NpBe2TlCl8 in R-3; r2SCAN+U; convex hull distance ΔE_hull 56 meV/atom; ρ 4.03 g cm⁻³
Zn2HgMgSe4 in I-42m, absolute temperature 300 K; r2SCAN+rVV10; median free path of the heat carriers 20 nm; thermal-conductivity-weighted median phonon group velocity 1.6 km s⁻¹; median heat-carrier lifetime 13 ps
Sc3In on 3C-SiC(001); r2SCAN with HSE06 band edges (remark: this method failed its lab check); φ_Bn 0.26 eV; φ_Bp 1.96 eV
OsPuBa2O6 in Fm-3m; r2SCAN meta-GGA; average volume per atom 15.1 A^3/atom
BiZnBa2As in P21/m, absolute temperature 300 K; r2SCAN+rVV10; lattice thermal conductivity (k_L) 1.3 W/(m K); isotopically pure lattice thermal conductivity 1.3 W/(m K); κ_L at 100 nm grain size 0.95 W/(m K); lattice thermal diffusivity 1.1 mm²/s; constant-volume heat capacity 1.14 MJ/(m³ K); heat-capacity-weighted anharmonic phonon linewidth as a percentage of frequency 2.0
CuGd3SiS7 in P63, (10-10) face, top layer S, then S and Gd; r2SCAN meta-GGA; surface energy σ 0.67 J/m2
Cr4N in Cmmm, 7.5 GPa; MACE-MPA-0 (machine-learned potential); lowest q = 0 optical phonon frequency ν_opt (minus sign if imaginary) 71.63 cm^-1
stannite copper cadmium tin sulphide in I-42m, +1% uniaxial deformation along [110], cell otherwise fixed; r2SCAN meta-GGA; strain energy 0.643 meV/atom; uniaxial stress (tension positive) 1.156 GPa